| compound | space group | case | theory | remark | result |
|---|---|---|---|---|---|
| Ag2Zn(CO3)2 | #148 | P on the O site | the study of a defect (r²SCAN, against HSE06's band edges) | - | defect formation energy (DFE) with EF at the center of the band gap, under defect-favoring growth conditions 8.69 eV |
| Hf2Ti2N3 | #166 | - | r2SCAN meta-GGA | - | formation energy per atom -1.69 eV atom⁻¹ |
| BaZr2As2O | #123 | - | r2SCAN meta-GGA | - | CIELAB lightness L* 61; CIE 1976 a* coordinate 1; b* -8; chroma (C*ab) 8 |
| AgC4N3 | #46 | - | r²SCAN+rVV10 | - | Ag-site Vzz 17.3 ×10²¹ V/m²; Ag quadrupolar asymmetry parameter ηQ 0.62 |
| LaHf2Ir2 | #139 | - | r2SCAN meta-GGA | - | ⟨V_Bader⟩(La) 22.9 Å^3; ⟨V_Bader⟩(Hf) 15.2 Å^3; ⟨V_Bader⟩(Ir) 29.4 Å^3 |
| chalcopyrite AgAlS2 | - | - | r2SCAN meta-GGA | - | valence-band separation Ev1 − Ev2 0.24 eV |
| β-gallia-structured Ga2O3(100)–Sb(0001) interface | - | - | r²SCAN+rVV10 | this method failed a lab check: a work of adhesion's change between two substrates | ideal work of separation (W_sep) 0.320 J/m2; W_adh (upper limit 2 × metal surface energy) 0.320 J/m2; equilibrium wetting angle θeq 86.3 ° |
| Mg4NiPd | P4/mmm | - | r2SCAN meta-GGA | - | shortest Mg–Ni bond length 2.65 Å; shortest Mg–Pd bond length 2.71 Å |
| SrPb4S5 | #71 | - | r²SCAN shifted to the HSE06 gap + spin-orbit coupling | - | refractive index at 589 nm for light polarized along a 4.15; b-axis refractive index at 589 nm 4.70; real part of the refractive index for E ∥ c at 589 nm 4.04 |
| NbPd2 | #63 | lattice fixed to that of NbNi2 | r2SCAN meta-GGA | - | D(E) averaged from about 0.2 eV below to about 0.2 eV above EF 0.673 states/eV per atom; polarization-averaged intraband plasma energy 5.056 eV; directionally averaged resistivity–mean free path product 9.346 10⁻¹⁶ Ω m² |
| MgNi2O4 | #88 | - | r²SCAN+U | - | net spin moment 0.29 μ_B/atom |
| HfCuSn | P-62m | - | DFT-LDA | doubtful: the k-mesh, or the interpolation on it, may be too coarse | D(E) averaged from about 0.2 eV below to about 0.2 eV above EF 0.475 states/eV per atom |
| Ba2Bi2O2Se3 | #12 | - | r²SCAN + spin-orbit coupling | The undoped crystal's own electrons and holes change the coefficient by 10 μV/K or more up to 10¹⁸ per cm³ at 900 K, and the second set's often at heavier doping and lower temperature too. Those values hang on the gap, and on giving electrons and holes the same relaxation time. r2SCAN usually makes a gap too narrow. HSE06 gives these bands a gap of 1.42 eV | intrinsic charge-carrier density (ni, 600 K) 1.1e+15 cm^-3; intrinsic charge-carrier density (ni, 900 K) 1e+17 cm^-3 |
| BaNd2NiO5 | #71 | at T = 300 K | r²SCAN+U | - | 3rd-order/2nd-order force ratio in percent for thermal displacements with classical statistics 15; four-phonon scattering as a percentage of all scattering of heat-carrying phonons 21; percentage of lattice thermal conductivity from wave-like tunnelling 19 |
| orthorhombic DyPdAl | - | - | r2SCAN meta-GGA | - | magnitude of the Al quadrupole coupling constant 4.23 MHz; highest zero-field quadrupole resonance frequency of the Al nuclei 1.19 MHz |
| Ni2GeP | #62 | - | r2SCAN meta-GGA | - | free-carrier plasma frequency 4.53 eV; root-mean-square Fermi velocity 5.89 ×10⁵ m/s; ρλ 14.7 ×10⁻¹⁶ Ω m²; smallest principal plasma frequency 3.35 eV; ωp,max 5.94 eV; ρ × λ (best axis) 9.38 ×10⁻¹⁶ Ω m² |
| KHfTe2 | #160 | - | TPSS | doubtful: it includes the strain energy of another functional's geometry | formation energy per atom -0.89 eV atom⁻¹ |
| SiGe5P8 | #9 | - | PET-MAD-S 1.6 (machine-learned potential) | - | V/N 21.7 Å^3/atom |
| B substituting for Ge or Si at the NiSi0.5Ge0.5(10-1)/Si0.5Ge0.5(111) interface | - | incorporated dose: 1.88x10^14 at/cm2 | HSE06 hybrid DFT | an idealized interface; the same calculation in r2SCAN failed its lab check | interfacial segregation energy relative to bulk Si0.5Ge0.5 -0.77 eV; interfacial segregation energy relative to bulk NiSi0.5Ge0.5 -1.15 eV; energy of partitioning from Si0.5Ge0.5 into NiSi0.5Ge0.5 0.38 eV |
| CaRuSi3 | #107 | - | r2SCAN meta-GGA | - | σ_abs/V for a small spherical nanoparticle in water at λ = 400–700 nm 20 μm²/μm³; σ_abs/V for a small spherical nanoparticle in water at λ = 700–1350 nm 4.7 μm²/μm³ |
| Cs2NiAtO6 | C2/m | - | r²SCAN+U | - | net spin moment 0.00 μ_B/atom |
| In3Ga2Al2As7 | #119 | - | DFT-LDA | doubtful: it includes the strain energy of another functional's geometry | formation energy per atom -0.29 eV atom⁻¹ |
| KNaMnI4 | P21/m | - | r²SCAN+U+rVV10 | - | highest spin moment in any atom-centred sphere 4.49 μ_B |
| Ca2BiInO6 | #148 | - | r²SCAN + spin-orbit coupling | - | r²SCAN bandgap including SOC 1.74 eV |
| Ag2SnCl6 | #148 | (01-15) facet | r²SCAN+rVV10 | - | surface formation energy 0.22 J/m2 |
| LaAl0.5Ga0.5O3/NaTaO3 on NaTaO3(001) | - | - | a dielectric-dependent hybrid + spin-orbit coupling | - | valence-band edge of LaAl0.5Ga0.5O3 above that of NaTaO3 0.314 eV; calculated band gap Eg of LaAl0.5Ga0.5O3 5.70 eV; calculated band gap Eg of NaTaO3 4.48 eV |
| AgGe32Si31 | #215 | (3 1 0) facet | r2SCAN meta-GGA | - | surface formation energy 1.37 J/m2 |
| Mg3Cu8Ge | #160 | - | r2SCAN meta-GGA | - | shear modulus 39.7 GPa; Young's modulus (Y) 106 GPa; Poisson ratio 0.34; D_calc 6.57 g cm⁻³; K 110 GPa; A^U 0.48 |
| F-43m AlSb(110) on P21/m Bi2In4S9(001) | - | - | r²SCAN+rVV10 with HSE06 band edges | - | valence-band edge of AlSb above that of Bi2In4S9 0.89 eV |
| Y2Au2Zn3 | C2/m | - | r2SCAN meta-GGA | - | resistivity–mean free path product along the worst axis 27.6 ×10⁻¹⁶ Ω m² |
| tetragonal CdSnP2(110)/tetragonal KN3(112) interface | - | - | r²SCAN+rVV10 with HSE06 band edges | - | valence-band edge of CdSnP2 above that of KN3 2.22 eV; conduction-band edge of CdSnP2 above that of KN3 -2.10 eV |
| TbNbO4 | I41/amd | - | HSE06 hybrid DFT | 4f levels left out | calculated E_gap 5.70 eV |